Compound, Space group, System, Theory, Strain normal to the (0001) plane [%]
Ge4Si7C, "P3m1, trigonal", +0.75% biaxial strain in the (0001) plane, DFT (r2SCAN), -0.275
ZrSiC2, "P3m1, trigonal", +0.75% biaxial strain in the (0001) plane, DFT (r2SCAN), -0.554
NiAg2CuIn2, "P3m1, trigonal", -3% biaxial strain in the (0001) plane, DFT (r2SCAN), 3.261
Nb6V, "R-3, rhombohedral", +1.5% biaxial strain in the (0001) plane, DFT (r2SCAN), -2.291